Computed values

When monoclinic Mg2 O9 V4 (space group C2/c) is calculated with r2SCAN meta-GGA, the volume of the conventional unit cell (Z = 4) is 592.2 Å³.

When trigonal O2 Se1 Y2 (space group P-3m1) is calculated with GGA-PBEsol, the volume of the conventional unit cell is 84.32 Å³, the number of formula units Z is 1 and the volume per atom is 16.86 Å³.

We ran r2SCAN meta-GGA on triclinic Ni8 Rh1 Ta2 (space group P-1) and found that its volume of the conventional unit cell is 131.3 Å³ and its number of formula units Z is 1.

We ran HSE06 hybrid DFT on monoclinic O2 Pt1 Zn1 (space group C2/m) and found that its volume of the conventional unit cell (8 atoms) is 90.48 Å³ and its volume per atom is 11.31 Å³.

When tetragonal Ga1 Ir4 Zn3 (space group I4/mmm) is calculated with r2SCAN meta-GGA, the volume of the conventional unit cell is 217.1 Å³, the number of formula units Z is 2 and the volume per atom is 13.57 Å³.

We ran vdW-DF-cx on B1 HfC and found that its volume of the conventional unit cell (Z = 4) is 98.72 Å³.

When monoclinic H4 N2 Sr1 (space group P21/c) is calculated with r2SCAN meta-GGA, the volume of the conventional unit cell (28 atoms) is 323.7 Å³.

We ran OFR2 on tetragonal Ge1 La4 Ru4 Si3 (space group I4mm) and found that its volume of the conventional unit cell is 509.5 Å³ and its number of formula units Z is 2.